crystal	symmetry	theory	result
ZrTiSb$_2$ (zirconium titanium antimonide)	R$\bar{3}$m, #166	OFR2	volume of the conventional unit cell (hexagonal axes, 12 atoms) 274.3 Å³
ZrScAcBaO$_6$	P1, #1	DFT-r2SCAN	volume of the conventional unit cell (10 atoms) 143.5 Å³; volume per atom 14.35 Å³